Calculated properties

AM05 predicts that tetragonal CeRu2Si2 in I4/mmm has a total magnetic moment per atom of 0.0 μB per atom. r²SCAN gives Y3N in P-3m1 a total magnetic moment per atom of 0.0 μB per atom. HSE predicts that CuCdAlTe3 in C2221 has a total magnetic moment per atom of 0.0 μB per atom. r²SCAN gives trigonal CoNi2(0001) surface in P-3m1 (18.0 Å film) a total magnetic moment per atom of 1.1 μB per atom. r²SCAN gives tetragonal FePtP in P4/nmm a total magnetic moment per atom of 0.0 μB per atom. r²SCAN predicts that rhombohedral FrOsF6 in R-3 has a total magnetic moment per atom of 0.0 μB per atom. r²SCAN+rVV10 predicts that rhombohedral Tl4CeBi3Se8 in R-3m has a total magnetic moment per atom of 0.0 μB per atom. r²SCAN gives monoclinic Zr2GeO6 in P2/c a total magnetic moment per atom of 0.0 μB per atom. r²SCAN predicts that tetragonal FeCoPt2Ni4 in P-4m2 has a total magnetic moment per atom of 1.1 μB per atom. r²SCAN predicts that tetragonal V4FeRu in P4/mmm has a total magnetic moment per atom of 0.1 μB per atom. r²SCAN+U gives La3CoO6 in Cmc21 a total magnetic moment per atom of 0.4 μB per atom. r²SCAN+U gives cubic KSrFeAmO6 in F-43m a total magnetic moment per atom of 0.8 μB per atom. r²SCAN gives monoclinic Y5UN6 in C2/m a total magnetic moment per atom of 0.1 μB per atom. r²SCAN+U+rVV10 gives monoclinic KCu2MnCl6 in C2/c a total magnetic moment per atom of 0.4 μB per atom. r²SCAN gives hexagonal LiTiAlB6 in P6mm a total magnetic moment per atom of 0.0 μB per atom. r²SCAN+rVV10 predicts that K2CePaS4 in P2/m has a total magnetic moment per atom of 0.0 μB per atom.